Within AM05, Rb3NaCuI5 (Imm2) is found to have a volume of the conventional unit cell of 801.6 Å³ and a number of formula units Z of 2.
Within r²SCAN+rVV10, Mo1 S2 Te2 W1 (P-6m2, hexagonal) is found to have a volume of the unit cell of 129.2 Å³, a number of formula units Z of 1 and a volume per atom of 21.53 Å³.
C1 Ti1 Zr3 (Pm-3m, cubic) was studied in DFT (LDA), where its unit-cell volume equals 89.68 Å³ and its number of formula units Z equals 1.
Ge2 Pb1 S3 (P2<sub>1</sub>/m, monoclinic) was studied in PET-OMat-S (machine-learned potential) (remark: doubtful: it relaxed to a cell whose proportions differ from the given one's by over 8%), where its volume of the conventional unit cell (12 atoms) equals 303.6 Å³.
Cd1 Hg1 S1 Se1 (P3m1, trigonal) was studied in Stillinger-Weber (force field), where its unit cell volume equals 105.7 Å³ and its number of atoms in the cell equals 4.
Within PBE+U, Li1 Ni1 O4 Ti1 (C2/c, monoclinic) is found to have a volume of the conventional unit cell of 289.5 Å³ and a number of atoms in the cell of 28.
MnHg2VF10 (P21/c) was studied in PBE+U, where its volume of the conventional unit cell equals 435.1 Å³ and its number of atoms in the cell equals 28.
Zr4N5 (I4/m) was studied in DFT-r2SCAN, where its unit cell volume (Z = 2) equals 234.9 Å³.